Crystal & Symmetry & Functional & Result & experiment \\
\hline
Cd3O2Cl2 & No. 14 & HSE06 & electronic permittivity 3.89; refractive index 1.97; birefringence 0.055; reflectance below the gap 0.107; electronic polarisability 15.2 Å³ per formula unit & - \\
SiO2 & No. 33 & r²SCAN & electronic permittivity 2.15; lowest optical vibration at Γ 74 cm⁻¹; highest vibration at Γ, with the longitudinal shift 1264 cm⁻¹ & SiO2 (phase not stated): electronic permittivity = 2.3 (square of refractive index) \\